a Pbcn Rh2O3 (100)/Cmc21 Zn2PN3 (100) heterostructure was studied in r2SCAN+rVV10 with HSE06 band edges, where its valence band step from Zn2PN3 to Rh2O3 equals 0.74 eV and its conduction band step from Zn2PN3 to Rh2O3 equals -0.91 eV.

a P-3m1 La2O2S (0001)/I4/mmm Ba4As2O (001) heterostructure was studied in r2SCAN+rVV10 with HSE06 band edges, where its valence band step from Ba4As2O to La2O2S equals -2.33 eV and its conduction band step from Ba4As2O to La2O2S equals 0.62 eV.

Within r2SCAN+rVV10 with HSE06 band edges, P42/nmc Zn3P2(100) on F-43m BP(110) is found to have a valence band step from BP to Zn3P2 of 0.415 eV and a conduction band step from BP to Zn3P2 of -0.364 eV.

a F-43m GaN (110)/Pm-3m LaAlO3 (110) heterostructure was studied in r2SCAN+rVV10 with HSE06 band edges, where its valence band step from LaAlO3 to GaN equals 1.68 eV and its conduction band step from LaAlO3 to GaN equals -0.183 eV.